DFT results

hexagonal SrO (P6₃/mmc, #194) by r2SCAN meta-GGA -> electron eff. mass (ab plane) 0.68 mₑ, electron effective mass along the c axis 0.52 mₑ; vs measured: SrO (Fm-3m): electron mass 0.77 m_e (polaron, Hall mobility)
CeAc(BO3)2 (C2/c) by r2SCAN+U -> electron effective mass at 5° from the c axis 10 mₑ, me* (5° from a*) 29 mₑ, effective mass of electrons along the crystallographic b axis 34 mₑ
triclinic Tl₂SiS₃ (P1̄, #2) by r2SCAN+rVV10 -> electron effective mass me* at 19° to [101̄] 0.31 mₑ, electron effective mass me* at 13° to [11̄1] 0.62 mₑ, effective mass of electrons at an angle of 5° to the crystallographic b axis 2.1 mₑ
monoclinic TlMnVCl₆ (C2, #5) by r2SCAN+U+rVV10 -> electron effective mass me* at 3° to [101] 1.8 mₑ, conduction-band effective mass along the [101̄] axis 6.4 mₑ, effective mass of electrons along the crystallographic b axis 7.4 mₑ
orthorhombic PtI₄ (Pbca, #61) by r2SCAN+rVV10 -> effective mass of electrons along the crystallographic b axis 2.4 mₑ, electron effective mass along the c axis 2.4 mₑ, electron m* (∥ a) 5.7 mₑ
monoclinic Sr₂Sb₂O₂S₃ (C2/m, #12) by r2SCAN meta-GGA -> effective mass of electrons along the crystallographic b axis 0.19 mₑ, electron effective mass me* at 10° to [101] 0.64 mₑ, electron effective mass me* at 11° to [101̄] 4.1 mₑ
monoclinic AgVTeO₅ (P2₁/c, #14) by r2SCAN meta-GGA -> electron effective mass at 7° from the normal to the ab plane 2.0 mₑ, electron m* at 7° relative to the a axis 7.9 mₑ, effective mass of electrons along the crystallographic b axis 12 mₑ
triclinic Mg₂ScWO₆ (P1, #1) by r2SCAN+U -> electron effective mass at 2° from the c axis 2.2 mₑ, electron effective mass me* at 8° to [11̄0] 25 mₑ, electron effective mass me* at 10° to [111̄] 42 mₑ
orthorhombic Ca₃BiTe (Cmce, #64) by r2SCAN+rVV10 -> electron effective mass along the c axis 0.47 mₑ, effective mass of electrons along the crystallographic b axis 0.73 mₑ, electron m* (∥ a) 1.1 mₑ
orthorhombic BaAl₄Se₇ (Pmn2₁, #31) by r2SCAN+rVV10 -> electron m* (∥ a) 0.20 mₑ, electron effective mass along the c axis 0.86 mₑ, effective mass of electrons along the crystallographic b axis 1.5 mₑ
triclinic Co₂Mn₃Sn(PO₄)₆ (P1, #1) by r2SCAN+U -> me* (17° from a*) 4.3 mₑ, electron effective mass me* at 16° to [011̄] 6.0 mₑ, electron effective mass me* at 8° to [011] 13 mₑ
triclinic C₁₃H₁₃NO (P1̄, #2) by r2SCAN+rVV10 -> electron m* at 21° relative to the a axis 1.9 mₑ, electron effective mass me* at 14° to [110] 2.8 mₑ, electron effective mass at 2° from the normal to the ab plane 21 mₑ
KZnP3O9 (R3) by r2SCAN meta-GGA -> electron eff. mass (ab plane) 0.53 mₑ, electron effective mass along the c axis 0.55 mₑ
orthorhombic K₄Au₂BiAs (Amm2, #38) by r2SCAN+rVV10 -> electron m* (∥ a) 0.17 mₑ, effective mass of electrons along the crystallographic b axis 0.67 mₑ, electron effective mass along the c axis 0.88 mₑ
RbH2SI (Pmma) by r2SCAN+rVV10 -> electron m* (∥ a) 0.40 mₑ, electron effective mass along the c axis 0.42 mₑ, effective mass of electrons along the crystallographic b axis 0.56 mₑ
NaCaBe2(BO3)2F (Cc) by r2SCAN meta-GGA -> electron effective mass at 4° from the normal to the ab plane 0.45 mₑ, electron m* at 4° relative to the a axis 0.67 mₑ, effective mass of electrons along the crystallographic b axis 0.70 mₑ
CaTeO4 (P21/c) by r2SCAN meta-GGA -> electron effective mass me* at 6° to [101̄] 0.46 mₑ, electron effective mass me* at 3° to [101] 0.55 mₑ, effective mass of electrons along the crystallographic b axis 0.58 mₑ
orthorhombic Mg₃MnSe₄ (Pmn2₁, #31) by r2SCAN+rVV10 -> electron effective mass along the c axis 0.25 mₑ, effective mass of electrons along the crystallographic b axis 0.30 mₑ, electron m* (∥ a) 0.31 mₑ
monoclinic Ga₂TeSeS (Cc, #9) by r2SCAN+rVV10 -> electron effective mass at 6° from the normal to the ab plane 0.11 mₑ, effective electron mass m*e (⊥ to that direction) 0.23 mₑ